Q: What does r²SCAN give for ordered Sn₀.₂₅Si₀.₇₅O₂ (space group P3₂21, No. 154)?
A: The average volume per atom is 13.8 A^3/atom.

Q: What does r²SCAN give for K₃PO₃S (space group R3c, No. 161)?
A: The first-order pressure coefficient of the electronic gap is 158 meV/GPa, the computed hydrostatic deformation potential of the gap (dE_g/dlnV) is -4.87 eV, the computed logarithmic volume derivative of the minimum direct bandgap is -4.87 eV and the K is 30.8 GPa.